HISS predicts that AlHf5 in Cmmm has a unit-cell volume (Z = 2) of 257.6 Å³.
PBEsol predicts that Li5In3O4 in Cm has a unit-cell volume of 333.8 Å³ and a number of atoms in the cell of 24.
r2SCAN predicts that Ga3InO6 in Pbca has a unit-cell volume (80 atoms) of 942.4 Å³.
r2SCAN gives Sr3GeO5 in I4/mcm a unit-cell volume of 532.1 Å³, a number of formula units Z of 4 and a volume per atom of 14.78 Å³.
PBEsol gives AlScN2 in P4/mmm a unit-cell volume of 39.79 Å³, a number of formula units Z of 1 and a volume per atom of 9.948 Å³.
r2SCAN predicts that Fe4BN5 in I-4 has a unit-cell volume (Z = 2) of 194.6 Å³.
r2SCAN+rVV10 predicts that BaSe3 in P-421m has a unit-cell volume of 225.4 Å³, a number of formula units Z of 2 and a volume per atom of 28.17 Å³.
r2SCAN predicts that Pt4Ce2Si2P in Cm has a unit-cell volume (36 atoms) of 678.2 Å³.